Q: What does r2SCAN with HSE06 band edges give for a vacancy on the Lu sublattice in LuBiO₃ (lutetium bismuth oxide) (Pnma) (in the growth that favours it most)?
A: The ΔEf(q = -3) with the Fermi energy at the VBM is 5.73 eV.

Task: estimate the r2SCAN with HSE06 band edges result for N on O's site in P2Te2O9 (Cc) (site 4a at 0.48 0.11 0.39, in the growth that favours it most).
Answer: ΔEf(q = +3) with the Fermi energy at the VBM 0.98 eV, ΔEf(q = +2) with the Fermi energy at the VBM 2.10 eV, ΔEf(q = 0) with the Fermi energy at the VBM 3.36 eV and ΔEf(q = -1) with the Fermi energy at the VBM 5.15 eV

Task: estimate the r2SCAN with HSE06 band edges result for Ni incorporated on the Al sublattice in La₃BeAlS₇ (lanthanum beryllium aluminum sulfide) (P6₃) (in the growth that favours it most).
Answer: ΔEf(q = +1) with the Fermi energy at the VBM 0.01 eV, ΔEf(q = 0) with the Fermi energy at the VBM 0.38 eV, ΔEf(q = -1) with the Fermi energy at the VBM 0.86 eV, ΔEf(q = -2) with the Fermi energy at the VBM 3.12 eV and ΔEf(q = -3) with the Fermi energy at the VBM 5.14 eV

Task: estimate the r2SCAN with HSE06 band edges result for Mn incorporated on the Zn sublattice in Cs₃ZnH₅ (cesium zinc hydride) (I4/mcm) (in equilibrium with the phases into which the crystal would decompose).
Answer: ΔEf(q = -1) with the Fermi energy at the VBM 3.70 eV and ΔEf(q = -2) with the Fermi energy at the VBM 7.86 eV

Task: estimate the r2SCAN with HSE06 band edges result for Er on Ge's site in Ge2ON2 (Cmc21) (in equilibrium with the phases into which the crystal would decompose) (remark: further charges may be stable).
Answer: ΔEf(q = 0) with the Fermi energy at the VBM 5.53 eV and ΔEf(q = -1) with the Fermi energy at the VBM 6.96 eV

Q: What does r2SCAN+rVV10 with HSE06 band edges give for K on Ba's site in BaTe (P63/mmc) (in the growth that favours it most) (remark: further charges may be stable)?
A: The ΔEf(q = +1) with the Fermi energy at the VBM is 1.00 eV, the ΔEf(q = 0) with the Fermi energy at the VBM is 0.79 eV and the ΔEf(q = -1) with the Fermi energy at the VBM is 0.89 eV.

Q: What does r2SCAN with HSE06 band edges give for Si incorporated on the Al sublattice in AgCuAl₂Se₄ (silver copper aluminum selenide) (I-42m) (in the growth that favours it most)?
A: The ΔEf(q = +1) with the Fermi energy at the VBM is -0.02 eV, the ΔEf(q = 0) with the Fermi energy at the VBM is 1.48 eV, the ΔEf(q = -1) with the Fermi energy at the VBM is 3.00 eV and the ΔEf(q = -2) with the Fermi energy at the VBM is 5.56 eV.

Task: estimate the r2SCAN+rVV10 with HSE06 band edges result for La incorporated on the Hg sublattice in HgZn₂Te₃ (mercury zinc telluride) (Cc) (in the growth that favours it most) (remark: further charges may be stable).
Answer: ΔEf(q = +1) with the Fermi energy at the VBM 1.28 eV, ΔEf(q = 0) with the Fermi energy at the VBM 2.62 eV and ΔEf(q = -1) with the Fermi energy at the VBM 3.91 eV

Q: What does r2SCAN+rVV10 with HSE06 band edges give for N incorporated on the S sublattice in CdS (cadmium sulfide) (P6₃mc) (site 2b at 1/3 2/3 0.44, in the growth that favours it most)?
A: The ΔEf(q = +3) with the Fermi energy at the VBM is 2.71 eV, the ΔEf(q = +2) with the Fermi energy at the VBM is 2.83 eV, the ΔEf(q = 0) with the Fermi energy at the VBM is 3.40 eV and the ΔEf(q = -1) with the Fermi energy at the VBM is 4.10 eV.

Q: What does r2SCAN with HSE06 band edges give for Zr on Sc's site in Y2ScInS6 (R3) (in the growth that favours it most)?
A: The ΔEf(q = +1) with the Fermi energy at the VBM is -1.80 eV and the ΔEf(q = 0) with the Fermi energy at the VBM is 0.71 eV.

Task: estimate the r2SCAN+rVV10 with HSE06 band edges result for a vacancy on the In sublattice in CuIn₃P₂Te₂ (P-4m2) (site 1d at 0 0 0.5, in the growth that favours it most) (remark: further charges may be stable).
Answer: ΔEf(q = -3) with the Fermi energy at the VBM 4.10 eV

Q: What does r2SCAN with HSE06 band edges give for a N-on-Al antisite defect in In₂AlN₃ (indium aluminum nitride) (Cmc2₁) (in equilibrium with the phases into which the crystal would decompose) (remark: further charges may be stable)?
A: The ΔEf(q = +2) with the Fermi energy at the VBM is 4.07 eV and the ΔEf(q = +1) with the Fermi energy at the VBM is 4.95 eV.

Task: estimate the r2SCAN with HSE06 band edges result for Cl on S's site in Au3SbS3 (R3c) (in the growth that favours it most).
Answer: ΔEf(q = +1) with the Fermi energy at the VBM 0.34 eV, ΔEf(q = 0) with the Fermi energy at the VBM 1.60 eV and ΔEf(q = -1) with the Fermi energy at the VBM 3.32 eV

Task: estimate the r2SCAN+rVV10 with HSE06 band edges result for a vacancy on the Sn sublattice in TiSnO₃ (titanium tin oxide) (P2₁/m) (in the growth that favours it most) (remark: further charges may be stable).
Answer: ΔEf(q = 0) with the Fermi energy at the VBM 2.62 eV and ΔEf(q = -2) with the Fermi energy at the VBM 4.26 eV

Q: What does r2SCAN with HSE06 band edges give for Co incorporated on the Ge sublattice in Ca₂Ge₃O₈ (C2/m) (site 2a at 0 0 0, in the growth that favours it most)?
A: The ΔEf(q = +1) with the Fermi energy at the VBM is -0.30 eV, the ΔEf(q = 0) with the Fermi energy at the VBM is 0.47 eV, the ΔEf(q = -1) with the Fermi energy at the VBM is 3.04 eV and the ΔEf(q = -2) with the Fermi energy at the VBM is 7.94 eV.

Task: estimate the r2SCAN with HSE06 band edges result for interstitial H in 2-MnP4 (P-1) (in the growth that favours it most).
Answer: ΔEf(q = +1) with the Fermi energy at the VBM 0.72 eV, ΔEf(q = 0) with the Fermi energy at the VBM 1.62 eV and ΔEf(q = -1) with the Fermi energy at the VBM 3.03 eV

Q: What does r2SCAN+rVV10 with HSE06 band edges give for N on S's site in Zn5Te4S (Imm2) (in the growth that favours it most)?
A: The ΔEf(q = 0) with the Fermi energy at the VBM is 2.03 eV and the ΔEf(q = -1) with the Fermi energy at the VBM is 2.08 eV.

Task: estimate the r2SCAN with HSE06 band edges result for Ba on K's site in K4Na2Si6O15 (C2/c) (site 8f at 0.06 0.13 0.17, in the growth that favours it most) (remark: further charges may be stable).
Answer: ΔEf(q = +1) with the Fermi energy at the VBM -3.69 eV and ΔEf(q = 0) with the Fermi energy at the VBM 2.09 eV

Q: What does r2SCAN+rVV10 with HSE06 band edges give for a vacancy on the P sublattice in BaMg₂P₂ (barium magnesium phosphide) (P-3m1) (in the growth that favours it most) (remark: further charges may be stable)?
A: The ΔEf(q = +3) with the Fermi energy at the VBM is -0.96 eV, the ΔEf(q = +2) with the Fermi energy at the VBM is -0.94 eV, the ΔEf(q = +1) with the Fermi energy at the VBM is -0.32 eV and the ΔEf(q = 0) with the Fermi energy at the VBM is 1.44 eV.

Q: What does r2SCAN with HSE06 band edges give for Ta on Mo's site in MoO3 (P63/m) (in equilibrium with the phases into which the crystal would decompose)?
A: The ΔEf(q = +3) with the Fermi energy at the VBM is -0.47 eV, the ΔEf(q = 0) with the Fermi energy at the VBM is 2.24 eV and the ΔEf(q = -1) with the Fermi energy at the VBM is 4.20 eV.

Task: estimate the r2SCAN with HSE06 band edges result for Li incorporated on the Mg sublattice in Cu₂MgSiSe₂S₂ (Fmm2) (in the growth that favours it most).
Answer: ΔEf(q = 0) with the Fermi energy at the VBM 0.65 eV and ΔEf(q = -1) with the Fermi energy at the VBM 0.79 eV

Q: What does r2SCAN with HSE06 band edges give for a vacancy on the Be sublattice in Be₂SeS (I-42d) (in the growth that favours it most) (remark: further charges may be stable)?
A: The ΔEf(q = -1) with the Fermi energy at the VBM is 3.21 eV and the ΔEf(q = -2) with the Fermi energy at the VBM is 4.99 eV.

Task: estimate the r2SCAN with HSE06 band edges result for an In-on-Y antisite defect in YIn₃S₆ (yttrium indium sulfide) (P2₁/m) (in the growth that favours it most).
Answer: ΔEf(q = +2) with the Fermi energy at the VBM -0.35 eV, ΔEf(q = 0) with the Fermi energy at the VBM 1.08 eV, ΔEf(q = -1) with the Fermi energy at the VBM 2.55 eV and ΔEf(q = -2) with the Fermi energy at the VBM 4.20 eV

Q: What does r2SCAN with HSE06 band edges give for P incorporated on the Si sublattice in wurtzite-stannite Cu₂MgSiSe₄ (in the growth that favours it most)?
A: The ΔEf(q = +1) with the Fermi energy at the VBM is 0.95 eV, the ΔEf(q = 0) with the Fermi energy at the VBM is 2.02 eV and the ΔEf(q = -1) with the Fermi energy at the VBM is 3.51 eV.